Calculated properties

r2SCAN+rVV10 predicts that amorphous silicon boron phosphorus oxide (B/(Si+B+P) = 0.34, P/(Si+B+P) = 0.29) (remark: a learned potential made the glass; this method failed its lab check; its conductivities tend to be low) has a kAF (T = 600 K) of 0.920 W m-1 K-1.
r2SCAN+rVV10 gives amorphous HfLuSiON (18.6 at.% Hf, 14.5 at.% Lu, 4.1 at.% Si, 54.7 at.% O and 8.2 at.% N) (remark: a learned potential made the glass; this method failed its lab check; its conductivities tend to be low) a kAF (T = 600 K) of 0.844 W m-1 K-1.